crystal; functional; remark; result
Ga(010)/ZnTiO3(10−14); r2SCAN+rVV10 with HSE06 band edges; -; ΦBn 1.12 eV
GdAlO3(100) with a LaGa2(10-12) overlayer; r2SCAN+rVV10 with HSE06 band edges; "this method failed a lab check: a barrier's change between two metals on one substrate; 4f levels left out"; "ΦBn 2.31 eV; ΦBp 4.52 eV"
interface between a-Si0.6Ge0.4O2 and GaN; r2SCAN with hybrid band edges; "a learned potential made the glass; this method failed a lab check: barrier for electrons"; CBO (Si0.6Ge0.4O2 relative to GaN) 2.50 eV
Zr3N4(100) with a Cu(111) overlayer; r2SCAN+rVV10 with HSE06 band edges; this method failed a lab check: a barrier's change between two metals on one substrate; "ΦBn 0.157 eV; ΦBp 1.80 eV"